Ag2TeS3 (space group C2/c) by r2SCAN → unit cell volume 493.4 Å³, number of atoms in the cell 24
TaSi4C5 (space group R3m) by PET-OMAD-S (machine-learned potential) → volume of the conventional unit cell (hexagonal axes) 333.3 Å³, number of atoms in the cell 30, volume per atom 11.11 Å³
Ti$_{7}$Si$_{4}$ (space group R-3m, #166) by MACE-MPA-0 (machine-learned potential) → unit-cell volume (hexagonal axes) 515.1 Å³, number of formula units Z 3
LaPt$_{2}$B (space group P6$_{2}$22, #180) by r2SCAN → unit cell volume 213.0 Å³, number of atoms in the cell 12
Ga$_{2}$GeTe$_{2}$ (space group P-3m1, #164) by r2SCAN+rVV10 → conventional cell volume 287.5 Å³, number of atoms in the cell 10
Cu3HfTe4 (space group P-43m) by r2SCAN+rVV10 → unit cell volume (8 atoms) 206.9 Å³
BaAlAsPO$_{8}$ (space group P3m1, #156) by HISS+SOC → volume of the unit cell 168.5 Å³, number of atoms in the cell 12
Pt$_{2}$CuZn (space group Fm-3m, #225) by TM → unit cell volume 216.1 Å³, number of atoms in the cell 16, volume per atom 13.51 Å³